Calculated properties

Th2CH2 (P-3m1) was studied in DFT-PBEsol, where its volume of the unit cell equals 77.10 Å³ and its number of formula units Z equals 1.